Simulation summary

When the Ga0.8125Al0.1875N/In0.25Al0.6875Ga0.0625N interface grown on Ga0.8125Al0.1875N(101̄0) is calculated with HSE06 with spin–orbit coupling, the calculated first layer's gap is 3.62 eV and the calculated second layer's gap is 3.63 eV.